First-principles data

Crystal; Symmetry; Functional; Field gradient Vzz (Rh) [×10²¹ V/m²]; Field gradient's asymmetry (Rh)
Mn3RhSe6; R3; r2SCAN meta-GGA; -0.52; 0.00